Task: estimate the r2SCAN+U, harmonic, at constant volume result for LiTiHAs2O8 in Pc (element: O).
Answer: phonon heat capacity at 298 K in the harmonic approximation (r2SCAN+U) 217 J/(mol K)

Q: What does DFT (r2SCAN) give for Cu2SbTe in P-6m2?
A: The E_hull is 103 meV/atom, the cohesive energy per atom is 3.11 eV atom⁻¹, the DOS(EF) is 0.43 per eV per atom, the Sommerfeld constant without mass enhancement is 4.08 mJ/(mol K²), the ρ is 7.83 g/cm³ and the formation energy per atom including spin-orbit coupling is 0.046 eV atom⁻¹.

Q: What does DFT (PBEsol) give for WC-type ruthenium monoboride (RuB)?
A: The entropy at 298.15 K is 31.22 J/(mol K).

Task: estimate the DFT (r2SCAN) result for gamma-SnCu3.
Answer: E_hull 89 meV/atom, cohesive energy per atom 3.65 eV atom⁻¹, DOS(EF) 0.20 per eV per atom, Sommerfeld constant without mass enhancement 1.92 mJ/(mol K²), ρ 9.13 g/cm³ and formation energy per atom including spin-orbit coupling 0.091 eV atom⁻¹
In the lab, SnCu3 (phase not stated) shows a density of 8.9 g/cm³ (298 K). In the lab, SnCu3 (ε) shows a formation enthalpy of -0.081 eV/atom (298 K).